- orthorhombic Sr₂InAlTe₅ (Cmc2₁): r2SCAN+rVV10 average net Bader charge per Sr atom 1.49 e, average net Bader charge per In atom 0.91 e, average net Bader charge per Al atom 1.99 e, average net Bader charge per Te atom -1.18 e